First-principles data

compound	symmetry	method	remark	result
Ru1 Se2	Pa-3	optB88-vdW	-	conventional cell volume (12 atoms) 218.5 Å³; volume per atom 18.21 Å³
Co1 Fe1	Cmmm	DFT-PBE	-	conventional cell volume (4 atoms) 45.56 Å³
Ga2 Pt1 Sr1 Zn1	I-4m2	DFT-r2SCAN	-	conventional cell volume (Z = 2) 200.2 Å³; volume per atom 20.02 Å³
Na1 O4 Ta1 Tl2	Cm	DFT-r2SCAN	-	conventional cell volume 303.8 Å³; number of atoms in the cell 16
Cr1 Cu1 Ni2	P4/mmm	DFT-r2SCAN	-	conventional cell volume 44.88 Å³; number of formula units Z 1
Cr1 In1 S5 Zn2	P21/c	r²SCAN+rVV10	-	conventional cell volume (72 atoms) 1490 Å³
Cs4 N1 Na1 Pb1 S3	P-1	DFT-r2SCAN	-	conventional cell volume 715.2 Å³; number of formula units Z 2
Ge1 S4 Sb4	P-3m1	r²SCAN+rVV10	-	conventional cell volume (Z = 1) 226.8 Å³
OsRuB4	Pmm2	PET-OMat-S (machine-learned potential)	-	conventional cell volume (6 atoms) 54.91 Å³; volume per atom 9.152 Å³
lammerite-β (Cu3(AsO4)2)	P21/c	r²SCAN+U	-	conventional cell volume (Z = 4) 619.8 Å³
Cd2 Hg1 S2 Se1	Imm2	SCAN+rVV10	-	conventional cell volume 314.6 Å³; number of formula units Z 2
Fe2 Sn1 V1	Fm-3m	DFT (LDA)	-	conventional cell volume (Z = 4) 200.8 Å³
Cs2 Cu1 K1 Rb2 Sb2	R-3m	MACE-MPA-0 (machine-learned potential)	-	conventional cell volume (hexagonal axes) 999.1 Å³; number of formula units Z 3; volume per atom 41.63 Å³
hafnon (HfSiO4)	-	SevenNet-l3i5 (machine-learned potential)	-	conventional cell volume (Z = 4) 263.6 Å³
F8 Mg1 Sb2	C2/m	DFT (LDA)	doubtful: it relaxed to a cell whose proportions differ from the given one's by over 8%	conventional cell volume (Z = 2) 296.4 Å³
FeCo2PdN	P4/mmm	MACE-MPA-0 (machine-learned potential)	-	conventional cell volume (Z = 1) 54.13 Å³
Ce2 Cu2 O2 S1 Te1	Imma	MACE-MPA-0 (machine-learned potential)	-	conventional cell volume (Z = 4) 575.2 Å³; volume per atom 17.97 Å³
double perovskite La2MgTiO6	-	HSE06+D3	-	conventional cell volume (20 atoms) 235.2 Å³
In1 N2 Sc1	C2/m	PET-OMat-S (machine-learned potential)	-	conventional cell volume 196.7 Å³; number of formula units Z 4
B1 Ga3 In2 N6	P3m1	GFN1-xTB (tight binding)	-	conventional cell volume (12 atoms) 155.0 Å³
Cu1 Ni3	Cmmm	SevenNet-0 (machine-learned potential)	-	conventional cell volume (8 atoms) 88.61 Å³; volume per atom 11.08 Å³
Ac1 N1 O3 Sr3	Immm	PBE0	-	conventional cell volume (16 atoms) 292.3 Å³
Lu2Mo3O12	I41/a	DFT-r2SCAN	-	conventional cell volume 876.5 Å³; number of atoms in the cell 68
Cu2 Ge1 Mg1 Se3 Te1	Cm	r²SCAN-L	-	conventional cell volume (16 atoms) 386.1 Å³